Calculated properties

* zinc-blende boron phosphide: DFT (LDA) effective mass of electrons 0.30 m0; vs observed: electron mass = 0.67 m_e (zincblende, 300 K)
* ilmenite-type MgGeO3 in R-3, at 12 GPa: GLLB-SC effective mass of electrons 0.42 m0
* zinc-blende AlAs in F-43m: WC effective mass of electrons 0.31 m0; vs observed: electron mass = 0.71 m_e (zinc blende, density-of-states)
* Ag₂SrSiSe₄ in #23: r2SCAN+rVV10 effective mass of electrons 0.23 m0
* NaTlO2 in R-3m: DFT (r2SCAN) effective mass of electrons 0.26 m0
* cristobalite-type BAsO4 in I-4, at 6 GPa: DFT (PBEsol) effective mass of electrons 0.63 m0
* β-cristobalite silicon dioxide in #122, -1% biaxial strain in the (001) plane: DFT (PBEsol) effective mass of electrons 0.55 m0; vs observed: SiO2 (amorphous): electron mass = 0.5 m_e (film, tunnelling effective mass, thermally grown thin oxide, Fowler-Nordheim tunnelling)
* GeSi3 in P3m1, +1.6% biaxial strain in the (0001) plane, other dimensions held: WC (remark: doubtful) effective mass of electrons 0.12 m0
* half-Heusler TaCoSn in #216: LDA (VWN) effective mass of electrons 1.22 m0
* ordered Sc₀.₅Al₀.₅N in #156, -4.5% biaxial strain in the (0001) plane: DFT (PBEsol) (remark: doubtful) effective mass of electrons 0.86 m0
* B1 sodium iodide, at 0.5 GPa: DFT (LDA) effective mass of electrons 0.25 m0
* ScGaPAs in #160: DFT (LDA) effective mass of electrons 0.53 m0
* AlBN₂ in #156, -0.75% uniaxial strain along [1-100]: DFT (r2SCAN) effective mass of electrons 0.49 m0
* ordered MgSi₀.₅Ge₀.₅O₃ in #146: rSCAN effective mass of electrons 0.42 m0
* rock-salt calcium telluride, at 1.5 GPa: DFT (PBEsol) effective mass of electrons 0.31 m0
* GaAlO₃ in #160, -1% biaxial strain in the (0001) plane: r2SCAN+D3(BJ) effective mass of electrons 0.35 m0